Simulation summary

CoTe (I-4m2); SevenNet-0 (machine-learned potential); volume of the unit cell 90.87 Å³; number of formula units Z 2; volume per atom 22.72 Å³
rhombohedral ordered CdSe$_{0.5}$Te$_{0.5}$ (R3m, No. 160); r2SCAN+SOC; volume of the conventional unit cell (hexagonal axes, 12 atoms) 383.4 Å³
orthorhombic Hf2 O8 Ti1 Zr1 (C222, No. 21); MACE-MPA-0 (machine-learned potential); unit cell volume 331.4 Å³; number of atoms in the cell 24
hexagonal O2 S1 Sc2 (P6$_{3}$/mmc, No. 194); r2SCAN+rVV10; conventional cell volume 134.2 Å³; number of atoms in the cell 10
hexagonal As1 P1 S3 Y4 (P$\bar{6}$m2, No. 187); DFT-PBEsol; cell volume 216.6 Å³; number of atoms in the cell 9
tetragonal Be1 Ru1 Si1 (I4mm, No. 107); DFT-PBEsol; volume of the conventional unit cell 66.32 Å³; number of formula units Z 2; volume per atom 11.05 Å³
cubic Bi3 Cs12 Sb1 (Pm$\bar{3}$m, No. 221); PET-OMAD-S+D3(BJ) (machine-learned potential); volume of the unit cell (16 atoms) 690.1 Å³
tetragonal Cr1 Ge1 Rh2 (I4/mmm, No. 139); DFT (LDA); unit cell volume (8 atoms) 103.8 Å³; volume per atom 12.98 Å³
orthorhombic Na2 Pt1 S2 (Immm, No. 71); DFT-r2SCAN; unit cell volume 199.0 Å³; number of atoms in the cell 10
cubic Ba2 Ca1 O6 Re1 (Fm$\bar{3}$m, No. 225); DFT-PBE; volume of the unit cell (40 atoms) 599.2 Å³
rhombohedral Ag2 Ba2 Se3 (R$\bar{3}$m, No. 166); r2SCAN+rVV10; volume of the unit cell (hexagonal axes, Z = 3) 608.8 Å³
tetragonal Ga3 Si4 Sr2 (I4/mmm, No. 139); DFT-r2SCAN; volume of the conventional unit cell 384.8 Å³; number of atoms in the cell 18
Hf2ZrN (Pnna); PET-MAD-S 1.6 (machine-learned potential); unit cell volume 280.7 Å³; number of formula units Z 4; volume per atom 17.54 Å³
tetragonal Al4 In1 Pt5 (P4/mmm, No. 123); PET-OMAD-S (machine-learned potential); unit cell volume 150.1 Å³; number of formula units Z 1; volume per atom 15.01 Å³
W2Cr3N5 (P-6m2); DFT-r2SCAN; unit cell volume (10 atoms) 90.51 Å³
trigonal Ho3 Ir2 Pt1 (P$\bar{3}$m1, No. 164); DFT-r2SCAN; conventional cell volume 118.9 Å³; number of atoms in the cell 6